{"formula": "Be3Al2Si3As8", "sg": "P-4", "case": "no spin", "xc": "HSE06", "volume [Å^3/atom]": 20}
{"formula": "tetragonal Au2 Nb1 Pd6", "sg": "P4_2/mnm", "xc": "r2SCAN", "R(450 nm) [%]": 64, "R(550 nm) [%]": 64, "R(633 nm) [%]": 62, "R(650 nm) [%]": 62}